Calculated properties

## C10H10BrO5P [P-1, #2]
r2SCAN+rVV10 results
bulk modulus: 18 GPa

## Zn2Na14S9 [P-3, #147]
r2SCAN results
hull distance: 20 meV/atom
atomization energy per atom: 3.02 eV/atom
calculated density: 2.14 g/cm³

## Rh2UGe2 [I4/mmm, #139]
r2SCAN results
EFG Vzz (Rh): -2.95 ×10²¹ V/m²
Rh-site field-gradient asymmetry parameter: 0.01
EFG Vzz (Ge): 5.06 ×10²¹ V/m²
Ge-site field-gradient asymmetry parameter: 0.04
magnitude of e²qQ/h at the Ge site: 24.0 MHz
highest Ge NQR frequency: 3.99 MHz

## Nb3B4 [Immm, #71]
r2SCAN results
lowest optical phonon frequency at Γ (imaginary shown as negative): 197.5 1/cm

## GaCoY2 [P2_1/m, #11]
r2SCAN results
unscreened plasma frequency: 1.89 eV
rms band velocity at the Fermi level: 2.06 ×10⁵ m/s
product of electrical resistivity ρ and carrier mean free path λ: 31.2 ×10⁻¹⁶ Ω m²
minimum plasma frequency: 1.29 eV
largest intraband plasma frequency: 2.52 eV
product of resistivity and electron mean free path along the most favourable axis: 19.0 ×10⁻¹⁶ Ω m²

## Ir2TaTiLa [I-4m2, #119]
r2SCAN results
wavelength of the reflectance dip: 420 nm
reflectance at the dip minimum: 40 %

## SnInAgTe4 [I-4, #82], calculated at 300 K
r2SCAN+rVV10 results
lattice thermal conductivity κL of an individual 100 nm crystallite along the a axis: 1.4 W m-1 K-1
intragranular κ_lat along the b axis (grain size 100 nm): 1.4 W m-1 K-1
phonon thermal conductivity in the c direction inside one 100 nm grain: 1.2 W m-1 K-1

## Al6Ni3Co2Rh [P4mm, #99], substitutional Pd on the Rh site, 1-in-4 replacement
r2SCAN results
density of states within about 0.4 eV of the Fermi energy: 0.406 states/eV per atom
spin polarization ratio near the Fermi energy: 7.82 %
maximum atom-resolved spin moment: 0.697 μB

## La3Si2 [P4/mbm, #127]
r2SCAN results
EFG Vzz (Si): 2.42 ×10²¹ V/m²
Si-site field-gradient asymmetry parameter: 0.35

## In3RuSc4 [P4/mmm, #123]
r2SCAN results
unscreened Drude plasma energy: 3.35 eV
minimum unscreened plasma energy over polarizations: 2.89 eV
lowest plasmon energy: 12.85 eV
solar absorptance at zero transmittance: 45 %
visible transmittance T_vis at a film thickness of 10 nm: 22 %
width of the photon-energy range with hyperbolic dispersion: 0.00 eV

## CuBaSi2P3 [P2_1/m, #11]
r2SCAN results
effective LO phonon energy ħω_LO: 22 meV

## KAlO3 [P4mm]
r2SCAN results
density of states within about 0.2 eV of the Fermi energy: 1.379 states/eV per atom
direction-averaged ωp: 2.651 eV
in-plane Drude plasma frequency: 3.238 eV
ωp ∥ c: 0.327 eV
ρ0λ averaged over transport directions: 12.84 10⁻¹⁶ Ω m²
bulk resistivity × MFP, basal plane: 8.763 10⁻¹⁶ Ω m²